Computed values

## monoclinic Zr2TiFe4As4 (Pm, No. 6)
r²SCAN results
field gradient Vzz (Ti): -1.73 ×10²¹ V/m²
field gradient's asymmetry (Ti): 0.13
quadrupole coupling size (Ti): 10.3 MHz
highest NQR line (Ti): 2.20 MHz

## rhombohedral MnSb7 (R-3m, No. 166)
r²SCAN results
calculated band gap: 0.00 eV

## orthorhombic HgAsP (Pna21, No. 33)
r²SCAN results
density: 6.76 g/cm³
cohesive energy: 2.21 eV/atom

## a-(Al2O3)0.525(B2O3)0.169(SiO2)0.186(CaO)0.119
r²SCAN+rVV10 results
remark: a learned potential made the glass
harmonic heat capacity (100 K): 0.256 J/(g K)
harmonic heat capacity (150 K): 0.424 J/(g K)
harmonic heat capacity (200 K): 0.570 J/(g K)
harmonic heat capacity (250 K): 0.691 J/(g K)
harmonic heat capacity (300 K): 0.790 J/(g K)
harmonic heat capacity (400 K): 0.934 J/(g K)

## tetragonal V5Si3 (I4/mcm, No. 140)
r²SCAN results
permittivity at 633 nm (ε1): 1.0
permittivity at 633 nm (ε2): 24

## rhombohedral MgAl2Se4 (R-3m, No. 166), vacant Mg site, in the growth that favours it most
r²SCAN+rVV10 with HSE06 band edges results
remark: further charges may be stable
formation energy with Fermi level at valence band top (charge +2): 2.14 eV
formation energy with Fermi level at valence band top (charge +1): 1.92 eV
formation energy with Fermi level at valence band top (charge 0): 2.05 eV
formation energy with Fermi level at valence band top (charge -1): 2.51 eV
formation energy with Fermi level at valence band top (charge -2): 3.75 eV

## ScZr2Ru3 (P4/mmm), (103) surface, ending in ScZr2Ru3 over ScZr2Ru3
r²SCAN results
work function: 4.10 eV

## orthorhombic Ca3Mg3Ga8 (Immm, No. 71)
r²SCAN results
permittivity at 633 nm (ε1): 2.4
permittivity at 633 nm (ε2): 29